r2SCAN run on Ca2Co6P5 (space group I4/mmm) finished: V/N = 13.3 Å³/atom
r²SCAN+rVV10 run on Ba6Ti4O13(O2) (space group P4/nmm) finished: V/N = 13.9 Å³/atom